Simulation summary

| compound | symmetry | functional | remark | magnetic moment per formula unit [μB] |
|---|---|---|---|---|
| monoclinic K$_{6}$Yb$_{3}$P$_{5}$S$_{20}$ | C2/c | RPBE | - | 3.00 |
| tetragonal KBePS$_{4}$ | I$\bar{4}$ | r2SCAN+rVV10 | - | 0.00 |
| monoclinic AuVO$_{4}$ | C2/c | DFT-HSE06 | - | 0.00 |
| Mn5Ga2Al | I4/mmm | DFT-r2SCAN | - | 0.00 |
| trigonal Bi$_{2}$Cd$_{2}$Se$_{5}$ | P$\bar{3}$m1 | r2SCAN+rVV10 | - | 0.00 |
| NaSbSe2 | R-3m | DFT-r2SCAN | - | 0.00 |
| monoclinic Hf$_{8}$C$_{2}$N$_{3}$ | C2/m | DFT-r2SCAN | - | 0.00 |
| hexagonal Y$_{3}$InN$_{2}$ | P6$_{3}$/mmc | DFT-r2SCAN | - | 0.00 |
| orthorhombic Li$_{2}$CaO$_{2}$ | Pnma | DFT-r2SCAN | - | 0.00 |
| monoclinic Si$_{5}$As$_{3}$H | C2/m | r2SCAN+rVV10 | - | 0.00 |
| GdBiSO2 | Cm | DFT-HSE06 | another spin order may be lower | 7.0 |
| LiVTcO5 | P-1 | r2SCAN+U | - | 0.00 |